Calculated properties

RbPbBiF₆ (Cm, No. 8) by r2SCAN+U -> cell volume (18 atoms) 315.9 Å³, volume per atom 17.55 Å³
tungsten dioxide (Fm3̄m, No. 225) by mBEEF -> volume of the unit cell 117.4 Å³, number of atoms in the cell 12, volume per atom 9.786 Å³
Ru₂Al₃ (I4/mmm, No. 139) by GGA-PBEsol -> unit cell volume (Z = 2) 134.6 Å³
cadmium chromate (Cmcm, No. 63) by r²SCAN -> conventional cell volume 343.9 Å³, number of atoms in the cell 24